Crystal, Symmetry, Functional, Result
Cu₄Ni₂C, "P3̄m1, no. 164", r2SCAN meta-GGA, unit cell volume 147.3 Å³; number of atoms in the cell 14; volume per atom 10.52 Å³
As₂Te₂S, "R3m, no. 160", MACE-MPA-0+D3(BJ) (machine-learned potential), "unit cell volume (hexagonal axes, 15 atoms) 365.4 Å³"
P-AuBr, -, PBE+D3(BJ), unit cell volume (Z = 4) 218.4 Å³
Pt₄Ba₃As₄, "Immm, no. 71", r2SCAN meta-GGA, unit cell volume 500.7 Å³; number of atoms in the cell 22; volume per atom 22.76 Å³
MgBe2ZnSe3S, Cm, mBEEF, unit cell volume 317.3 Å³; number of formula units Z 2
strontianite (SrCO3), Pnma, rVV10, unit cell volume 261.8 Å³; number of formula units Z 4
LaLi₂Ge₂, "I4/mmm, no. 139", r2SCAN meta-GGA, unit cell volume 205.8 Å³; number of formula units Z 2
CuAg₃F₆, "P2₁/c, no. 14", r2SCAN+U, unit cell volume 268.2 Å³; number of formula units Z 2
MnIn12, Im-3, DFT (PBEsol), unit cell volume (Z = 2) 625.4 Å³
GaYK₂Br₆, "R3, no. 146", r2SCAN+rVV10, "unit cell volume (hexagonal axes, Z = 3) 1053 Å³"
AlCuAg₂, "Imm2, no. 44", DFT (PBEsol), unit cell volume (Z = 2) 118.5 Å³; volume per atom 14.81 Å³
A15 V3Ge, Pm-3n, HSE12s, unit cell volume 104.4 Å³; number of atoms in the cell 8; volume per atom 13.05 Å³
Ge2Sn5C, Pmm2, DFT (PBEsol), unit cell volume (Z = 1) 209.6 Å³; volume per atom 26.21 Å³
MgLuIn3Tl3, P-4m2, PET-OMat-S (machine-learned potential), unit cell volume 209.6 Å³; number of atoms in the cell 8
InSc₂Ca₂O₂, "I4/mmm, no. 139", r2SCAN meta-GGA, unit cell volume 251.3 Å³; number of formula units Z 2; volume per atom 17.95 Å³
SbAlSe₂Te, "R3m, no. 160", PBE+D3(BJ), unit cell volume (hexagonal axes) 379.9 Å³; number of formula units Z 3